ZrTeSe in No. 156; r2SCAN+rVV10; magnetic moment: 0.00 μB/formula unit
Li7NbO6 in P1; HSE06 hybrid DFT; magnetic moment per formula unit: 0.00 μB
Ti4MoSe4 in No. 87; r2SCAN meta-GGA; net magnetic moment: 0.00 μB/formula unit
BaTiN2 in No. 14; r2SCAN meta-GGA; magnetic moment: 0.00 μB per formula unit